Computed values

crystal	space group	system	theory	remark	surface energy [J/m2]	experiment
V	Pm-3n	(001) surface, 8.9 Å slab	CHGNet 0.3.0 (machine-learned potential)	-	2.20	V (bcc, Im-3m): mean surface energy = 2.5 J/m²
NbGdO4	P2/c	(010) surface, 10.9 Å slab	MACE-MPA-0+D3(BJ) (machine-learned potential)	-	1.43	-
AlMo3V4	P4/mmm	(113) surface	r²SCAN	-	2.75	-
Sr3LaCu2Al2O10	P21	(011) surface	r²SCAN	-	1.22	-
PtGeTe	P2_13	(111) surface	r²SCAN	may be polar	1.06	-
ZrSi2-type TiGe2	-	(010) surface, top layer Ge, then Ti	r²SCAN	-	1.25	-
MgHf2N3	Pnma	(010) surface	r²SCAN	-	1.53	-
CuGaTeS	Cc	(11-1) surface	r²SCAN	-	0.42	-
HfGe	I41/amd	(001) surface	r²SCAN	-	1.09	-
AlLu3O6	R-3	(11-20) surface	r²SCAN	-	1.65	-
LaSeF	P6_3/mmc	(0001) surface, top layer a half layer of Se, then LaF	r²SCAN	-	0.88	-
NiRb2O2	I4/mmm	(110) surface	r2SCAN+U	-	0.21	-
In6Ni4Y	I-42m	(213) surface, non-spin-polarized	r²SCAN	-	1.32	-
VLaGe3	P6_3/mmc	(0001) surface, top layer a half layer of V, then LaGe3	r²SCAN	-	1.30	-
CaCu9Si2	I41/amd	(210) surface	r²SCAN	-	1.37	-
CuMgAs	P3m1	(11-20) surface, 4.1 Å slab	HSE06	doubtful: it includes the strain energy of another functional's geometry	0.72	-